## tetragonal Sc₂HfN₃ (I4/mmm, #139)
DFT-r2SCAN results
volume of the unit cell: 136.8 Å³
number of atoms in the cell: 12

## TiRu3Al5 (Imm2)
PET-OMat-S (machine-learned potential) results
volume of the conventional unit cell: 306.4 Å³
number of atoms in the cell: 18

## monoclinic Sc₂Si₄O₁₁ (C2, #5)
DFT-r2SCAN results
volume of the conventional unit cell (68 atoms): 772.5 Å³
volume per atom: 11.36 Å³

## rhombohedral Hf₂Zr₂C₂O₂N (R3̄m, #166)
DFT-r2SCAN results
cell volume (hexagonal axes, 27 atoms): 327.2 Å³

## monoclinic Hf₂SeS₃ (Pm, #6)
PET-OMat-S+D3(BJ) (machine-learned potential) results
cell volume V: 270.8 Å³
number of atoms in the cell: 12

## monoclinic Ni₄SiGe₃ (Pm, #6)
DFT (LDA) results
unit cell volume: 100.4 Å³
number of atoms in the cell: 8

## monoclinic PbCd₄S₃Se₂ (C2/m, #12)
DFT-r2SCAN results
unit cell volume: 451.9 Å³
number of formula units Z: 2
volume per atom: 22.59 Å³

## tetragonal Ti₃MoCuNi (I4/mmm, #139)
r2SCAN+rVV10 results
volume of the conventional unit cell: 344.4 Å³
number of atoms in the cell: 24
volume per atom: 14.35 Å³

## trigonal Na₂TiCl₆ (sodium hexachlorotitanate) (P3̄1m, #162)
r2SCAN+rVV10 results
cell volume V: 223.4 Å³
number of atoms in the cell: 9

## cubic ZnSe (zinc selenide) (Fm3̄m, #225)
DFT-r2SCAN results
volume of the conventional unit cell (Z = 4): 150.3 Å³
volume per atom: 18.79 Å³

## monoclinic Cu₂GaAlSe₂S₂ (C2, #5)
DFT-r2SCAN results
volume of the conventional unit cell: 320.5 Å³
number of formula units Z: 2

## monoclinic Ca₂RuBiO₆ (C2/m, #12)
DFT-r2SCAN results
cell volume V (20 atoms): 270.8 Å³
volume per atom: 13.54 Å³

## rhombohedral Y₆WO₁₂ (R3̄, #148)
DFT-r2SCAN results
conventional cell volume (hexagonal axes): 770.9 Å³
number of formula units Z: 3
volume per atom: 13.53 Å³

## trigonal Al₆P₂AsSb₃ (P3m1, #156)
DFT-r2SCAN results
unit cell volume (Z = 1): 302.3 Å³
volume per atom: 25.20 Å³

## triclinic Cu₂InAlSe₂S₂ (P1, #1)
DFT-r2SCAN results
cell volume: 170.6 Å³
number of atoms in the cell: 8

## orthorhombic YF₃ (yttrium fluoride) (Pmmn, #59)
DFT-PBEsol results
conventional cell volume (8 atoms): 91.91 Å³